Simulation summary

| crystal | symmetry | functional | γ (r2SCAN) [mJ/(mol K²)] |
|---|---|---|---|
| CaLa2Si2S2 | R-3m | r²SCAN with the coupling to phonons | 6.79 |
| GaTi2Ge3 | Amm2, orthorhombic | r²SCAN with the coupling to phonons | 5.44 |
| CsHo2Te3 | R3m | r²SCAN with the coupling to phonons | 5.29 |
| HoS | Fm-3m | r²SCAN with the coupling to phonons | 3.40 |
| Tb2Al | Pnma | r²SCAN with the coupling to phonons | 8.37 |
| Sc3SeS2 | P-3m1, trigonal | r²SCAN with the coupling to phonons | 13.21 |
| ZnTi4B4 | Immm, orthorhombic | r²SCAN with the coupling to phonons | 8.18 |